Simulation summary

VNb2N3 [Pmn21] was studied in PBE, where its volume of the unit cell (Z = 2) equals 122.7 Å³.
ScZrTi2P2 [I4mm] was studied in r2SCAN, where its unit cell volume (12 atoms) equals 198.2 Å³.
Rh2RuLaSi2 [Imma] was studied in LDA, where its cell volume (24 atoms) equals 379.4 Å³.
Within PBEsol, Al2GaScN4 [Pm] is found to have a unit cell volume of 92.43 Å³ and a number of formula units Z of 1.
MoZrNb2O8 [Pmm2] was studied in MACE-MPA-0 (machine-learned potential), where its unit cell volume equals 133.3 Å³ and its number of atoms in the cell equals 12.
SnGe7Te8 [Cm] was studied in rVV10, where its cell volume equals 958.7 Å³ and its number of formula units Z equals 2.
Mo2Zr2SiC3 [P63/mmc] was studied in PBEsol, where its cell volume V (16 atoms) equals 200.0 Å³.
Within PBEsol, Ga4AuAgPt2 [Pm] is found to have a unit cell volume (8 atoms) of 131.5 Å³ and a volume per atom of 16.43 Å³.